First-principles data

Crystal & Symmetry & Functional & Result \\
\hline
TaTeSe & No. 8 & r²SCAN+rVV10 & volume of the conventional unit cell (Z = 6) 445.7 Å³ \\
ilmenite-type AgBiO$_{3}$ & - & DFT-PBEsol & volume of the conventional unit cell (hexagonal axes) 432.8 Å³; number of atoms in the cell 30 \\
CaY3 & Pm-3m & DFT-r2SCAN & volume of the conventional unit cell 142.8 Å³; number of atoms in the cell 4 \\
Sc$_{2}$Ta$_{2}$GaAs & No. 22 & DFT-r2SCAN & volume of the conventional unit cell (24 atoms) 432.5 Å³ \\
NaReO$_{3}$ & No. 227 & DFT-r2SCAN & volume of the conventional unit cell 1054 Å³; number of formula units Z 16 \\
Hf$_{2}$Ta$_{2}$Al$_{3}$ & No. 191 & DFT-r2SCAN & volume of the conventional unit cell 124.0 Å³; number of atoms in the cell 7 \\
MgPt & No. 198 & DFT-r2SCAN & volume of the conventional unit cell (8 atoms) 128.2 Å³ \\
Gd$_{2}$Ni$_{2}$GeSi & No. 187 & DFT-PBEsol & volume of the conventional unit cell 108.6 Å³; number of formula units Z 1 \\